Computed values

The (11-20) surface of AcNi2 (P6/mmm) (no spin) was studied in GGA-PBE, where its surface energy σ equals 1.14 J/m².
Cu$_3$VSe$_4$ (P-43m) was studied in GLLB-SC, where its computed band gap E$_g$ equals 1.44 eV.
A freestanding sheet of SnSSe (P-3m1) (2 ML) was studied in MACE-MPA-0+D3(BJ) (machine-learned potential), where its cleaving energy equals 0.39 J/m².
Within PBE, for the best-conducting or the mean polarisation, PtAlSi (F-43m) (wavelength: 633, thickness: 10) is found to have a lowest plasmon resonance energy (max-conductivity or avg. polarization) of 18.43 eV.
NaBeF3 (P-1) was studied in HSE, where its computed band gap E$_g$ equals 9.58 eV.
Within r²SCAN+rVV10, Fr$_2$InBr$_5$ (P4/mmm) is found to have a formation energy of -1.54 eV per atom.
Li$_2$BeH$_4$ (I4$_1$/a) was studied in r²SCAN, where its calculated density equals 0.64 g/cc, its energy relative to competing phases equals 20 meV atom⁻¹ and its atomisation energy per atom equals 2.67 eV per atom.
Within r²SCAN+U, RbLiO (Cmce) is found to have a calculated density of 3.68 g/cc and an energy relative to competing phases of -2 meV atom⁻¹.
Within PBEsol+DMFT at 600 K with a fixed double counting, Mn$_3$As$_2$ (P-4m2) (double counting: fixed, kelvin: 600) is found to have a relative DMFT spectral weight of the magnetic ions at the poorer gap edge (taken as 0 for no gap or a gap set by a wide band) of 0.0 % and a DMFT average long-lived local moment per Mn atom of 3.6 μ_B.
Within r²SCAN+D3(BJ), GaAlN$_2$ (P3m1) (under biaxial strain of -1.2% in the (0001) plane) is found to have a hole conductivity effective mass (directional harmonic mean) of 0.611 m_e.
A freestanding sheet of HfZrS$_4$ (C2/m) (2 ML) was studied in PBE+D3(BJ), where its cleaving energy equals 0.43 J/m².
Pb2MgReO6 (Fm-3m) was studied in r²SCAN, where its calculated density equals 9.54 g/cc, its energy relative to competing phases equals 18 meV atom⁻¹, its atomisation energy per atom equals 5.00 eV per atom and its density of states at the Fermi energy equals 0.32 per eV per atom.